Calculated properties

With r2SCAN, we obtain for monoclinic Cu2ZrTe2S in C2/m (evaluated at temperature T = 300 K) a cubic-to-harmonic force ratio in percent at classical thermal displacements of 21, a percent of heat-carrying phonon scattering due to four-phonon processes of 7 and a percent of lattice heat conduction due to interband phonon tunneling of 3.

With r2SCAN+rVV10, we obtain for orthorhombic NiGe(101) deposited on InSe(0001) [P63/mmc] a closest atomic contact across the interface of 2.36 Å and an interface dipole of -0.131 eV.

With r2SCAN, we obtain for tetragonal ScFeRh4Al2 in P4/mmm a logarithmic volume derivative of the magnetic moment of 0.43 and a bulk modulus of elasticity of 196 GPa.

Calculations on triclinic C18H16FNO2S2 in P-1 with r2SCAN+rVV10 yield a principal EFG component Vzz at the N site of -8.08 ×10²¹ V/m², a nitrogen electric field gradient (EFG) asymmetry parameter of 0.05, a N quadrupolar coupling magnitude of 3.99 MHz, a highest N NQR frequency of 3.04 MHz, a principal EFG component Vzz at the F site of 27.2 ×10²¹ V/m² and a fluorine electric field gradient (EFG) asymmetry parameter of 0.16.

Calculations on tetragonal ThNiSi in I41md with r2SCAN yield a crystal density of 9.09 g/cc, a formation energy ΔEcp relative to the most competing phases of -36 meV/atom, a cohesive energy (E_coh) of 5.92 eV/atom and an electronic DOS g(EF) of 0.76 per eV per atom.

Calculations on rhombohedral Ta2GeC in R3m with r2SCAN yield a PDOS(EF) of tantalum 5d orbitals per eV per atom of Ta of 0.27, a PDOS(EF) of germanium 4s orbitals per eV per atom of Ge of 0.023, a PDOS(EF) of germanium 4p orbitals per eV per atom of Ge of 0.23 and a PDOS(EF) of carbon 2p orbitals per eV per atom of C of 0.10.

With r2SCAN+D3(BJ), we obtain for trigonal HfTi2Se6 in P-31m a calculated band gap Eg of 0.00 eV.

Calculations on tetragonal Nb2VAu2 in I4/mmm with r2SCAN yield a density of states at the Fermi level with spin-orbit coupling of 0.79 per eV per atom.

With r2SCAN+rVV10, we obtain for hexagonal MoSe2(0001) deposited on tetragonal Ca4Sb2O(001) an ideal work of separation of 0.43 J m-2, a closest atomic contact across the interface of 3.20 Å and an interface dipole of 0.34 eV.

Calculations on cubic magnesium telluride in F-43m with r2SCAN+rVV10 yield a dν/dP of the highest-wavenumber mode of 9.5 cm-1/GPa, a Grüneisen constant of the highest-frequency vibration of 1.51, a minimum of −∂ln ωi/∂ln V over modes with ωi ≥ 50 cm-1 of 1.51 and a bulk modulus (K) of 39 GPa.

With HSE06, we obtain for V4O5(PO4)2 in P1 a maximum absolute local magnetic moment on V (atomic-sphere integration) of 0.78 μ_B and a maximum absolute local magnetic moment on O (atomic-sphere integration) of 0.12 μ_B.

Calculations on holes in CaCl2·6H2O in P321 with r2SCAN + SOC yield a Seebeck coefficient (1e+18 cm⁻³ doping, 900 K) of 791 μV/K, a Seebeck coefficient (1e+19 cm⁻³ doping, 900 K) of 592 μV/K, a Seebeck coefficient (1e+20 cm⁻³ doping, 900 K) of 394 μV/K and a Seebeck coefficient (1e+21 cm⁻³ doping, 900 K) of 194 μV/K.

Calculations on InF3 in R-3c (on the r2SCAN structure) with G₀W₀@HSE06 yield a calculated minimum direct band gap of 9.13 eV. In the lab, InF3 (R-3c) shows a band gap of 8.2 eV.

Calculations on tetragonal neodymium oxybromide in P4/nmm with r2SCAN (remark: without LO-TO splitting) yield a maximum zone-center phonon frequency (no LO-TO splitting) of 498 1/cm.

With r2SCAN+U, we obtain for Cu2GaAlO2(AsO4)2 in P21 an Al quadrupolar coupling magnitude of 3.44 MHz and a highest Al NQR frequency of 0.928 MHz.

Calculations on tetragonal Ca8Bi5P in I-4 with r2SCAN+rVV10 yield a (ρλ)_max (worst transport axis) of 47.6 ×10⁻¹⁶ Ω m².